Calculated properties

Rh$_{2}$TiNb$_{3}$ (P4mm) | MS-B86bl | unit cell volume 97.98 Å³ | number of formula units Z 1
PtZr$_{2}$Sb$_{4}$ (P2$_{1}$/m) | r2SCAN+rVV10 | unit cell volume (28 atoms) 636.2 Å³
Ga (R-3m) | hybrid DFT (HSE06) | cell volume V (hexagonal axes) 799.5 Å³ | number of atoms in the cell 36
Zn$_{4}$HgCdS$_{6}$ (P3m1) | DFT (r2SCAN) | volume of the conventional unit cell 258.0 Å³ | number of atoms in the cell 12
AuZr (P4/mmm) | r2SCAN+rVV10 | unit-cell volume 38.76 Å³ | number of formula units Z 1 | volume per atom 19.38 Å³
Gd2AgO4 (Cmce) | DFT (r2SCAN) | unit-cell volume 394.8 Å³ | number of atoms in the cell 28
Ti3Co5 (P4/mmm) | DFT (r2SCAN) | unit cell volume 102.3 Å³ | number of formula units Z 1
Ba6ThO8 (Fm-3m) | hybrid DFT (HSE06) | unit cell volume (60 atoms) 1317 Å³
Sm2Cu2Tl (Cmmm) | DFT (r2SCAN) | unit cell volume (Z = 2) 224.5 Å³ | volume per atom 22.45 Å³
Mn12Ge11O33(CO3) (P1) | hybrid DFT (HSE06) | conventional cell volume 718.8 Å³ | number of atoms in the cell 60
Y$_{2}$BaSiO$_{3}$N$_{2}$ (Fmmm) | PBE0 | unit cell volume 951.8 Å³ | number of formula units Z 8 | volume per atom 13.22 Å³
Al$_{27}$Sb$_{26}$N (P1) | hybrid DFT (HSE06) | volume of the unit cell (54 atoms) 1526 Å³
Al$_{3}$Ni$_{2}$Ag (P2/m) | DFT (LDA) | conventional cell volume 76.93 Å³ | number of formula units Z 1
BiPTe$_{3}$ (R3m) | HSE06+D3 | unit-cell volume (hexagonal axes) 439.8 Å³ | number of formula units Z 3 | volume per atom 29.32 Å³
PbTl$_{2}$Cl$_{6}$ (P$\bar{3}$m1) | DFT (PBEsol) | unit-cell volume (Z = 1) 256.1 Å³
GaAl$_{2}$B$_{3}$N$_{3}$P$_{3}$ (P31m) | PBE+D3(BJ) | unit cell volume 137.9 Å³ | number of atoms in the cell 12
SbS$_{3}$ (Cmcm) | r2SCAN+D3(BJ) | unit-cell volume 348.6 Å³ | number of formula units Z 4 | volume per atom 21.79 Å³
HgZn2Se3 (Cc) | DFT (r2SCAN) | unit cell volume (24 atoms) 594.0 Å³
AlSc$_{3}$N$_{4}$ (Cmmm) | HSE03 | unit cell volume 170.3 Å³ | number of formula units Z 2
CaMgSi (calcium magnesium silicide) (F$\bar{4}$3m) | DFT (r2SCAN) | unit-cell volume 305.6 Å³ | number of formula units Z 4
MgCd3Te4 (I-42m) | r2SCAN+rVV10 | conventional cell volume 548.5 Å³ | number of formula units Z 2
PaCuO$_{4}$ (P4/nmm) | r2SCAN+rVV10 | unit-cell volume (12 atoms) 158.8 Å³ | volume per atom 13.23 Å³
Mn$_{2}$NCl (Pna2$_{1}$) | r2SCAN+U+rVV10 | unit cell volume (16 atoms) 283.8 Å³ | volume per atom 17.74 Å³
RbDy2AlO5 (R32) | DFT (r2SCAN) | unit-cell volume (hexagonal axes, 216 atoms) 3251 Å³